We ran r²SCAN+U shifted to the HSE06 gap on FrBa2Cr2F11 [I4/mmm] and found that its n(0) is 1.51, its electronic part of the relative permittivity (εel) is 2.29, its refractive index at a wavelength of 589 nm is 1.52, its long-wavelength birefringence is 0.006, its birefringence Δn at 589 nm is 0.006 and its Abbe number is 79.